First-principles data

Task: estimate the r2SCAN+rVV10 result for monoclinic Lu3Cu2AgO6 (C2/m, No. 12).
Answer: unit cell volume (Z = 2) 352.7 Å³ and volume per atom 14.70 Å³

Q: What does GGA-PBE give for infinite-layer SrCuO2 (P4/mmm)?
A: The unit cell volume is 54.32 Å³ and the number of atoms in the cell is 4.

Task: estimate the HSE result for AuCu3-type YTl3.
Answer: unit cell volume (Z = 1) 106.2 Å³

Q: What does r²SCAN give for Mn6CuZnC2 (Fm-3m)?
A: The unit cell volume (Z = 4) is 496.4 Å³.

Q: What does r2SCAN+U give for monoclinic KNaNi2O4 (Cm, No. 8)?
A: The unit cell volume is 172.6 Å³, the number of formula units Z is 2 and the volume per atom is 10.79 Å³.

Q: What does GGA-PBEsol give for rhombohedral Pd3Cu2AgIn2 (R3m, No. 160)?
A: The unit cell volume (hexagonal axes) is 367.9 Å³ and the number of formula units Z is 3.

Q: What does PET-MAD-S 1.6+D3(BJ) (machine-learned potential) give for GaBNAs (P-6m2)?
A: The unit cell volume is 69.86 Å³ and the number of formula units Z is 1.

Q: What does r²SCAN give for orthorhombic BaSrGaGe (Amm2, No. 38)?
A: The unit cell volume (8 atoms) is 259.9 Å³.